formula & symmetry & functional & remark & formation energy from the elements [eV/atom] & expt. \\
\hline
Ca2In & #62 & r2SCAN & - & -0.47 & - \\
CePuCl6 & #174 & r²SCAN+U & - & -2.58 & - \\
fibrous red P & - & r²SCAN+rVV10 & - & 0.00 & P (red): formation enthalpy = -18.4 kJ/mol (298 K) \\
C9H8N2O2S & #4 & r²SCAN+rVV10 & - & -0.11 & - \\
Sr3PtGa3Ge2 & P-62m & r2SCAN & - & -0.64 & - \\
La3TiO & #221 & PBEsol & - & -1.00 & - \\
W2PtCo2Si4 & #156 & SCAN & doubtful: it includes the strain energy of another functional's geometry & -0.15 & - \\
AuCuCoSn & Ama2 & r2SCAN & - & 0.10 & - \\